formula & space group & case & method & remark & result & expt. \\
\hline
rhombohedral MnPdTe & R3m & - & r2SCAN & - & electronic density of states near the Fermi level (within about 0.4 eV) 0.080 states/eV per atom; largest atomic spin magnetic moment 4.195 μB & - \\
trigonal Rb3As5O9 & P31m & - & r2SCAN & - & electron effective mass for density of states calculations 0.72 m0; effective conduction band density of states (300 K) 1.5e+19 cm⁻³; energy of the next conduction band above the lowest one 0.88 eV; effective mass of holes 5.4 m0; hole DOS effective mass 9.1 m0; effective density of states in the valence band at 300 K 6.9e+20 cm⁻³ & - \\
tetragonal LaSc5Zn4 & P4/mmm & - & r2SCAN & - & bare Drude plasma energy 3.57 eV; minimum Drude plasma frequency over polarization directions 2.07 eV; position of the lowest plasmon resonance 12.70 eV; negative of the ratio of the real to the imaginary part of the permittivity at 633 nm 0.15; solar absorptance αs (opaque) 43 %; luminous transmittance of a 10 nm thick film 27 % & - \\
monoclinic RbNbCl6 & C2/c & - & r2SCAN+rVV10 & - & electric field gradient (EFG) Vzz at rubidium nuclei -0.23 ×10²¹ V/m²; EFG asymmetry parameter η at the Rb site 0.28; abs(CQ) for Rb 0.757 MHz; highest-frequency Rb NQR line 0.384 MHz; electric field gradient (EFG) Vzz at niobium nuclei -0.26 ×10²¹ V/m²; EFG asymmetry parameter η at the Nb site 0.18 & - \\
double perovskite Ca2FeSbO6(001) surface & - & top layer Ca2O2, then 2 O, from the bulk band edges & HSE06 & - & surface EA 1.5 eV & - \\
cubic HfAuAl & F-43m & - & PET-MAD-S 1.6 (machine-learned potential) & - & wavenumber of the lowest-lying optical phonon at the Brillouin zone centre (negative if imaginary) 150.1 1/cm & - \\
monoclinic La5Bi2O12 & C2/m & - & r2SCAN & metallic, and in good metals electrons carry most of the heat & ratio of bulk modulus to shear modulus 2.59; longitudinal sound velocity vL 5.18 km/s; speed of sound (transverse waves) 2.61 km/s; mean sound speed 2.93 km/s; TD 341 K; minimal lattice thermal conductivity (k_min) 0.89 W/mK & - \\
tetragonal YNi12 & I4/mmm & - & r2SCAN & - & magnetic moment per atom 0.5 μB/atom & - \\
fcc Co(100) on top of Cu3Au-type HfIr3(100) & - & - & r2SCAN+rVV10 & - & work of separation 4.74 J m⁻²; smallest cross-interface atomic separation 2.34 angstrom; contact potential difference (CPD) -0.667 eV & - \\
fcc Ar & Fm-3m & - & HSE06+D3 & - & lattice parameter a 5.546 angstrom; mass density 1.555 g cm⁻³; avg. NN distance rNN 3.922 angstrom; minimum first-shell coordination distance d_min of Ar 3.922 angstrom; maximum first-shell bond length around argon 3.922 angstrom & a = 5.31 Å (fcc, lower-temperature entry of two), density = 1.65 g/cm³ (solid, frozen solid) \\
rhombohedral HgGa4As4Se & R3m & - & a photodiode's simulation (drift-diffusion, with HSE06's gap and carriers and r2SCAN+rVV10's spectrum) & - & photodiode f_3dB 46.51 GHz; bandwidth × quantum efficiency 35.43 GHz; saturation photocurrent per unit area 18757.6 A/cm²; QE at 940 nm 76 % & - \\
Ag3Sc3TiS8 & R-3m & holes & r2SCAN + SOC & The undoped crystal's own electrons and holes change the coefficient by 10 μV/K or more up to 10¹⁹ per cm³ at 900 K, and the second set's often at heavier doping and lower temperature too. Those values hang on the gap, and on giving electrons and holes the same relaxation time. r2SCAN usually makes a gap too narrow. HSE06 gives these bands a gap of 1.61 eV & thermoelectric power at 600 K and a carrier density of 1e+18 cm⁻³ 703 uV/K; thermoelectric power at 600 K and a carrier density of 1e+19 cm⁻³ 508 uV/K; thermoelectric power at 600 K and a carrier density of 1e+20 cm⁻³ 311 uV/K; thermoelectric power at 600 K and a carrier density of 1e+21 cm⁻³ 120 uV/K & - \\